Computed values

GGA-PBEsol gives Ga2In2P3As (Cmm2) a minimum optical phonon frequency ω_min at the Γ point (imaginary modes negative) of 60.77 1/cm, a heat capacity C_p at 300 K of 181.44 J/(mol K) and an entropy at 298.15 K of 250.40 J/(mol K).